Calculated properties

| formula | space group | functional | result |
|---|---|---|---|
| HfCO4 | P-1 | r²SCAN+rVV10 | conventional cell volume 880.6 Å³; number of formula units Z 12 |
| MgZnSi₂P₄ | Pc | r²SCAN | conventional cell volume 318.9 Å³; number of formula units Z 2 |
| BaSrZrNbO₆ | P4mm | LDA | unit cell volume 135.4 Å³; number of atoms in the cell 10 |
| magnesium zinc rhenium telluride Mg₁₂Zn₃ReTe₁₆ | I4̄3m | r²SCAN+rVV10 | cell volume V (64 atoms) 2065 Å³; volume per atom 32.27 Å³ |